Calculated properties

Sc3ZnAl3 (space group Imm2) by r2SCAN meta-GGA -> energy above hull 29 meV/atom, cohesive energy 3.93 eV/atom, states at Fermi level 0.61 per eV per atom, unenhanced Sommerfeld coefficient 10.08 mJ/(mol K²), density 3.50 g/cm³
Ni2InSn2 (space group Pmmn) by r2SCAN meta-GGA -> energy above hull 93 meV/atom, cohesive energy 3.76 eV/atom, states at Fermi level 0.29 per eV per atom, unenhanced Sommerfeld coefficient 3.40 mJ/(mol K²), density 8.66 g/cm³, formation energy with spin-orbit coupling -0.109 eV/atom
BaPt (space group P6_3/mmc) by r2SCAN meta-GGA -> energy above hull 0.0 meV/atom, cohesive energy 4.75 eV/atom, states at Fermi level 0.25 per eV per atom, unenhanced Sommerfeld coefficient 1.16 mJ/(mol K²), density 9.05 g/cm³, formation energy with spin-orbit coupling -0.841 eV/atom
Yb7Au3 (space group P6_3mc) by r2SCAN meta-GGA -> energy above hull 0.0 meV/atom, cohesive energy 3.10 eV/atom, states at Fermi level 0.83 per eV per atom, unenhanced Sommerfeld coefficient 19.7 mJ/(mol K²), density 10.53 g/cm³, formation energy with spin-orbit coupling -0.680 eV/atom
Hf4ZnAlC2 (space group P-6m2) by r2SCAN meta-GGA -> energy above hull 68 meV/atom, cohesive energy 6.40 eV/atom, states at Fermi level 0.41 per eV per atom, unenhanced Sommerfeld coefficient 7.76 mJ/(mol K²), density 10.49 g/cm³, formation energy with spin-orbit coupling -0.689 eV/atom
Sr3Mg6In5 (space group Immm) by r2SCAN meta-GGA -> energy above hull 4 meV/atom, cohesive energy 2.33 eV/atom, states at Fermi level 0.50 per eV per atom, unenhanced Sommerfeld coefficient 16.5 mJ/(mol K²), density 4.26 g/cm³
monoclinic Ta6S by r2SCAN meta-GGA -> energy above hull 0.0 meV/atom, cohesive energy 7.56 eV/atom, states at Fermi level 0.55 per eV per atom, unenhanced Sommerfeld coefficient 9.10 mJ/(mol K²), density 15.14 g/cm³, formation energy with spin-orbit coupling -0.332 eV/atom; vs lab value: density = 15.18 g/cm³ (X-ray density)
LaPt3Au9 (space group C2/m) by r2SCAN meta-GGA -> energy above hull 49 meV/atom, cohesive energy 4.28 eV/atom, states at Fermi level 0.26 per eV per atom, unenhanced Sommerfeld coefficient 8.1 mJ/(mol K²), density 17 g/cm³, formation energy with spin-orbit coupling -0.293 eV/atom
Mo2Ni3P (space group P6_3/mmc) by r2SCAN meta-GGA -> energy above hull 0.0 meV/atom, cohesive energy 5.09 eV/atom, states at Fermi level 0.49 per eV per atom, unenhanced Sommerfeld coefficient 6.90 mJ/(mol K²), density 9.34 g/cm³; vs lab value: density = 9.15 g/cm³ (MgZn2 type, X-ray density, X-ray diffraction)
BaMg2AuSi (space group I4mm) by r2SCAN meta-GGA -> energy above hull 10 meV/atom, cohesive energy 3.24 eV/atom, states at Fermi level 0.39 per eV per atom, unenhanced Sommerfeld coefficient 4.55 mJ/(mol K²), density 5.57 g/cm³, formation energy with spin-orbit coupling -0.544 eV/atom
SrPdScSe3 (space group Cmcm) by r2SCAN meta-GGA -> energy above hull 114 meV/atom, cohesive energy 4.50 eV/atom, states at Fermi level 0.53 per eV per atom, unenhanced Sommerfeld coefficient 7.56 mJ/(mol K²), density 5.70 g/cm³
Y3NiRh2In3 (space group P-62m) by r2SCAN meta-GGA -> energy above hull 0.0 meV/atom, cohesive energy 4.65 eV/atom, states at Fermi level 0.55 per eV per atom, unenhanced Sommerfeld coefficient 11.79 mJ/(mol K²), density 7.84 g/cm³
Ti2AuIn (space group P4/mmm) by r2SCAN meta-GGA -> energy above hull 36 meV/atom, cohesive energy 4.16 eV/atom, states at Fermi level 0.52 per eV per atom, unenhanced Sommerfeld coefficient 4.88 mJ/(mol K²), density 9.35 g/cm³, formation energy with spin-orbit coupling -0.386 eV/atom
TiCoCuGa (space group F-43m) by r2SCAN meta-GGA -> energy above hull 61 meV/atom, cohesive energy 4.37 eV/atom, states at Fermi level 0.39 per eV per atom, unenhanced Sommerfeld coefficient 3.68 mJ/(mol K²), density 7.73 g/cm³
MgPdCuGe (space group F-43m) by r2SCAN meta-GGA -> energy above hull 100 meV/atom, cohesive energy 3.69 eV/atom, states at Fermi level 0.27 per eV per atom, unenhanced Sommerfeld coefficient 2.56 mJ/(mol K²), density 7.57 g/cm³
NaNi(NO3)2 (space group R-3) by r²SCAN+U -> energy above hull 163 meV/atom, states at Fermi level 0.28 per eV per atom, unenhanced Sommerfeld coefficient 6.7 mJ/(mol K²), density 3.24 g/cm³